compound	symmetry	theory	mean atomic volume [Å³/atom]
Ca6In2NSe	Fm-3m	r2SCAN+rVV10	28